Simulation summary

According to r²SCAN+rVV10, the copper(111)/palladium sulfide (110) interface (remark: this method failed a lab check: work of separation) has a work of separation of 1.65 J/m².

At the DFT (r2SCAN) level, layered perovskite K2SrTa2O7 shows a strongest infrared line of 148 cm-1, a strongest infrared line's intensity of 6029 km/mol, a total infrared intensity of 14382 km/mol and a highest polar longitudinal frequency of 821 cm-1.

According to Boltzmann equation in the hybrid HSE06, zincblende AlAs has a share of the lattice thermal conductivity that is tunnelling between modes at 300 K by the Boltzmann equation in HSE06 of 0.00 %, a ratio of the best direction's lattice thermal conductivity to the worst's at 300 K by the Boltzmann equation in HSE06 of 1.00, a lattice thermal conductivity in its worst direction at 300 K by the Boltzmann equation in HSE06 of 98.08 W/(m K), a mean width of the phonons, as a share of their frequency, at 300 K by the Boltzmann equation in HSE06 of 0.20 % and a mean lattice thermal conductivity in HSE06 at 300 K of 98.1 W/(m K). Experimentally, it has a thermal conductivity of 84 W/(m K) (bulk, approximate value).

According to hybrid DFT (HSE06), a Ti substitutional on Mg (Ti(Mg)) in a-CaMgSi2O6 (remark: this method missed its lab check; a learned potential made the glass; HSE06 spreads holes too much in silica; only 3 of 6 sites gave a value) has a standard deviation over sites of the vertical level above valence band (charge +1 to 0) of 0.16 eV.

At the DFT (r2SCAN) level, Ca3 Ge1 Pt3 in C2/m shows a states at the Fermi level per eV per atom of its element (Ca 3d) of 0.23, a states at the Fermi level per eV per atom of its element (Pt 5d) of 0.21, a states at the Fermi level per eV per atom of its element (Ge 4s) of 0.065 and a states at the Fermi level per eV per atom of its element (Ge 4p) of 0.58.

According to r²SCAN+rVV10, Cl1 Cs2 I5 Pa1 in I4mm has a mean Bader charge (Cs) of 0.85 e, a mean Bader charge (Pa) of 2.16 e, a mean Bader charge (I) of -0.63 e and a mean Bader charge (Cl) of -0.70 e.

According to r²SCAN with HSE06 band edges, a vacant Ta site (Vac(Ta)) in N1 O1 Ta1 in C2/m (Wyckoff site 4i, x = 0.19, y = 0, z = 0.8) has a zero phonon line (hole capture at charge 0) of 2.54 eV, a relaxation energy (hole capture at charge 0) of 0.73 eV, a mean phonon energy (hole capture at charge 0) of 126 meV, a classical barrier to nonradiative capture (hole capture at charge 0) of 1.12 eV, an emission peak if radiative (hole capture at charge 0) of 1.81 eV and an emission width at 300 K (hole capture at charge 0) of 0.72 eV.

According to hybrid DFT (HSE06), As on N's site next to Mg on Ga's site in wurtzite GaN in P63mc (remark: As_N–Mg_Ga(+3) has rearranged away from the named sites; As_N–Mg_Ga can rearrange into a lower defect; shallow levels aren't counted) has a highest stable charge of 3 e.

According to r²SCAN with HSE06 band edges, a vacant Cu site (Vac(Cu)) in Cu2 Mo1 O4 in Fddd (growth conditions most conducive to defect formation) (remark: further charges may be stable) has a formation energy with Fermi level at valence band top (charge 0) of 0.69 eV and a formation energy with Fermi level at valence band top (charge -1) of 1.29 eV.

According to G0W0 from r²SCAN, ordered Ga0.5Al0.5Sb in R3m has a calculated excess of the least direct gap over the band gap by G0W0, before the exciton of 0.00 eV.

At the hybrid DFT (HSE06) level, ordered CdSe0.5S0.5 in P3m1 ((2+2) SL) shows a volume of 27.3 Å³ per atom.

According to EAM (force field), Pd1 Pt1 Ti2 in P4/mmm has a lowest optical phonon at the zone centre (negative if imaginary) of 102.4 cm⁻¹.

At the DFT (r2SCAN) level, Au3 Nb2 Pd4 in C2/m shows a nearest neighbours (Nb–Pd) of 2.78 Å, a nearest neighbours (Pd–Au) of 2.78 Å, a nearest neighbours (Nb–Au) of 2.80 Å and a nearest neighbours (Pd–Pd) of 2.80 Å.

According to DFT (r2SCAN), C2 Co1 N7 Sr6 in P21212 has an elastic constant (C44) of 21.4 GPa, an elastic constant (C55) of 24.9 GPa and an elastic constant (C66) of 31.2 GPa.

According to DFT (r2SCAN), Mn1 S7 Y4 in Cm has a nearest neighbours (Mn–S) of 2.52 Å and a nearest neighbours (Y–S) of 2.66 Å.

At the r²SCAN+rVV10 level, C5H8N6O in P21/c shows a mean Bader charge (C) of 1.08 e, a mean Bader charge (H) of 0.49 e, a mean Bader charge (O) of -1.29 e and a mean Bader charge (N) of -1.34 e.